Calculated properties

compound, symmetry, case, method, remark, E_vac − E_VBM [eV]
monoclinic RuMgO4(001), "P21/c, no. 14", 5.0-Å-thick slab, MS0, -, 5.69
scheelite-type yttrium vanadate(001), -, "terminated by 2 O, with YV beneath, from the bulk band edges", DFT-r2SCAN, -, 7.57
HgPo, P3121, "(10-10) surface, 13.3 Å film", rev-vdW-DF2, -, 4.65
huntite-type terbium ferroborate(11-23), -, "terminated by half a plane of O, with half a plane of Fe, B, 2 O, 2 O (out of 3 O), half a plane of B, Fe, 2 O, 2 O, B (out of BO) and 2 Fe beneath, from the bulk band edges", DFT-HSE06, 4f levels left out, 8.00
Ba2NdMoO6, P-1, "(100) surface, ending in half a plane of Nd over O, from the bulk band edges", r²SCAN+U, "The ionisation energy lies outside the usual range, so it may be wrong; 4f levels left out", 1.48
trigonal potassium nickel(IV) periodate(11-22), "P312, no. 149", ISPIN = 1, r²SCAN+U, -, 5.49
triclinic C24H32CuN4O6(011), "P-1, no. 2", "terminated by H (out of 3 H), with 2 H (out of 3 H) and 2 H beneath, from the bulk band edges", r²SCAN+rVV10, -, 5.08
monoclinic tellurium pentoxide(102), "P21, no. 4", "TeO-terminated, with 3 O beneath, from the bulk band edges", DFT-HSE06, -, 7.88
monoclinic Ga2Zn2S5(301), "C2, no. 5", -, DFT-r2SCAN, -, 6.75
monoclinic In2Te2S(010), "Cc, no. 9", -, r²SCAN+rVV10, -, 5.59
orthorhombic RbF·H2O(101), "Pnma, no. 62", "RbO2-terminated, with 2 H beneath, from the bulk band edges", DFT-r2SCAN, -, 6.91
K2AuSb, Cmcm, "(100) surface, ending in K over AuSb, from the bulk band edges", r²SCAN+rVV10, -, 2.05